Formula, Symmetry, Functional, η_OER [V], Reaction free energy of the OH* → O* step [eV], OH adsorption free energy [eV], Absolute deviation of ΔG_O − ΔG_OH from 1.6 eV [eV]
La2CoSnO6, P21/c, r2SCAN+U, 0.50, 1.73, 0.66, 0.13